Simulation summary

formula & space group & case & functional & remark & result \\
\hline
monoclinic K2AgF4 & - & - & HSE & - & calculated minimum direct band gap 3.48 eV \\
orthorhombic MgBeTe2 & Pmn21 & - & r2SCAN and r2SCAN+rVV10 & - & max. polar LO freq. 475 cm⁻¹ \\
T′-phase La2CuO4 & - & - & r²SCAN & - & vibrational Helmholtz free energy at 50 K 50 meV per atom; vibrational Helmholtz free energy at 100 K 48 meV per atom; vibrational Helmholtz free energy at 200 K 36 meV per atom; vibrational Helmholtz free energy at 298 K 16 meV per atom; vibrational Helmholtz free energy at 600 K -87 meV per atom; vibrational Helmholtz free energy at 1000 K -280 meV per atom \\
triclinic BaAg2ZnF8 & P-1 & 300 K & r²SCAN & - & median group speed of heat-carrying modes in the direction of poorest heat conduction 1.1 km s⁻¹; median heat-carrier lifetime in the least thermally conductive direction 7.0 ps \\
orthorhombic ErCo3P2 & Pmmn & - & r²SCAN & - & Er 5d partial density of states at the Fermi level per eV per Er atom 0.46; Co 3d partial density of states at the Fermi level per eV per Co atom 0.53; P 3p partial density of states at the Fermi level per eV per P atom 0.17 \\
orthorhombic BaCaMgP2 & Cmc21 & p-type conduction & r2SCAN + SOC & The undoped crystal's own electrons and holes change the coefficient by 10 μV/K or more up to 10¹⁸ per cm³ at 900 K, and the second set's often at heavier doping and lower temperature too. Those values hang on the gap, and on giving electrons and holes the same relaxation time. r2SCAN usually makes a gap too narrow. HSE06 gives these bands a gap of 1.38 eV & highest power factor normalised by the relaxation time at 300 K with a Seebeck coefficient of magnitude no less than 100 microvolts per K 4.7 ×10¹⁰ W/(m K² s) \\
tetragonal Zr4Cu3As8 & P-4m2 & - & r²SCAN & - & bulk modulus B 117 GPa \\
alpha-BeO & - & Li_Be-F_O complex & HSE & - & E_bind (positive if bound) for p-type limit, EF = Ev 0.49 eV; E_bind (positive if bound) for EF = Ev + Eg/2 1.24 eV; E_bind (positive if bound) for neutral pair from neutral constituents 8.58 eV \\